First-principles data

crystal  symmetry  theory  remark  result  experiment
amorphous Si0.38B0.32Al0.3O1.69  -  r2SCAN+rVV10  a learned potential made the glass  density 2.336 g/cm³; Young's modulus 62.561 GPa; mean coordination of the cations 3.734; mean bond length 1.602 Å; formation energy -2.860 eV/atom  -
monoclinic Ni2Pd4SnSr2  No. 5  DFT-r2SCAN  -  density 8.100 g/cm³; mean distance to the nearest neighbour 2.676 Å; lattice constant a 10.10 Å; lattice constant b 5.685 Å; lattice constant c 6.239 Å; β of the conventional cell 106.6 °  -
rhombohedral Ca2CuLiS2Se  No. 166  DFT-r2SCAN  -  density 3.45 g/cm³; energy above competing phases 22 meV/atom; cohesive energy 4.31 eV/atom  -
rhombohedral NaSbTe2  No. 166  r2SCAN+rVV10  -  density 5.36 g/cm³; energy above competing phases -30 meV/atom; cohesive energy 2.77 eV/atom  NaSbTe2 (cubic, Fm-3m): density = 5.24 g/cm³ (calculated from lattice parameters; quenched, metastable)
cubic MoPtZr2  No. 225  DFT-r2SCAN  -  density 10.75 g/cm³; mean distance to the nearest neighbour 2.875 Å; lattice constant a 6.639 Å; mean distance from the Zr site to its 8 nearest neighbours 2.875 Å  -
rhombohedral Be4CCaN2  No. 166  DFT-r2SCAN  -  density 2.94 g/cm³; cohesive energy 5.15 eV/atom  -
ScTaGe  P4/nmm  r2SCAN+rVV10  -  density 8.80 g/cm³; energy above competing phases -1 meV/atom; cohesive energy 6.22 eV/atom; states at Fermi level 0.44 per eV per atom  -
tetragonal Ga3In2N5  No. 119  DFT-r2SCAN  -  density 6.527 g/cm³; mean distance to the nearest neighbour 2.018 Å; lattice constant a 3.308 Å; lattice constant c 23.66 Å; mean distance from the N site to its 4 nearest neighbours 2.037 Å  -
BaTiO2(O2)  Pna21  DFT-r2SCAN  -  density 4.29 g/cm³; energy above competing phases 134 meV/atom; cohesive energy 5.71 eV/atom  -
CaIn2O4  Pnma  DFT-r2SCAN  -  density 6.30 g/cm³; energy above competing phases -22 meV/atom; cohesive energy 4.86 eV/atom  -
monoclinic C2V5  No. 12  DFT-r2SCAN  -  density 5.85 g/cm³; energy above competing phases 53 meV/atom; cohesive energy 5.93 eV/atom; states at Fermi level 0.52 per eV per atom  -
amorphous Fe77B16Si7  -  DFT-r2SCAN  a learned potential made the glass  density 7.14 g/cm³  -